DFT results

Calculations on orthorhombic IrSeBr in Pmmn, orthorhombic with r²SCAN+rVV10 yield a theoretical density of 8.37 g/cc, a cohesive energy E_c of 4.26 eV/atom and a D(E_F) of 0.025 per eV per atom.